DFT results

1. ordered Cd0.8Zn0.2F2 (space group R-3m, #166): r2SCAN electron effective mass m_n* (density of states) 0.42 mₑ, effective DOS N_c (T = 300 K) 6.9e+18 cm⁻³, ΔE to next CB 0.95 eV, hole effective mass 10 mₑ, hole DOS mass m_dh 15 mₑ, effective density of states for holes at T = 300 K 1.5e+21 cm⁻³
2. Na2Lu2B2TeO10 (space group P21/c, #14): r2SCAN electron effective mass m_n* (density of states) 0.67 mₑ, effective DOS N_c (T = 300 K) 1.4e+19 cm⁻³, ΔE to next CB 0.65 eV, hole effective mass 20 mₑ, hole DOS mass m_dh 21 mₑ, effective density of states for holes at T = 300 K 2.5e+21 cm⁻³
3. CsIrO4 (space group I41/a, #88): r2SCAN electron effective mass m_n* (density of states) 16 mₑ, effective DOS N_c (T = 300 K) 1.6e+21 cm⁻³, spacing of the two lowest conduction bands in the spin channel of the CBM 0.00 eV, hole effective mass 37 mₑ, hole DOS mass m_dh 18 mₑ, effective density of states for holes at T = 300 K 1.9e+21 cm⁻³
4. Ba3Al2UO8 (space group P-3m1, #164): r2SCAN+U electron effective mass m_n* (density of states) 17 mₑ, effective DOS N_c (T = 300 K) 1.8e+21 cm⁻³, spacing of the two lowest conduction bands in the spin channel of the CBM 0.00 eV, exchange splitting between the conduction band minima of the two spin channels 0.61 eV, hole effective mass 6.9 mₑ, hole DOS mass m_dh 4.6 mₑ